Computed values

| crystal | symmetry | case | theory | remark | binding energy (positive if they attract) (Sc_Hf(0) + Y_Hf(0) → Sc_Hf–Y_Hf(0)) [eV] |
|---|---|---|---|---|---|
| o-hafnium oxide | Pca2₁ | pair made of Sc at the Hf position and Y at the Hf position (Sc_{Hf}–Y_{Hf}) | PBE0 | the host may rearrange around Sc_Hf–Y_Hf(0) | 0.60 |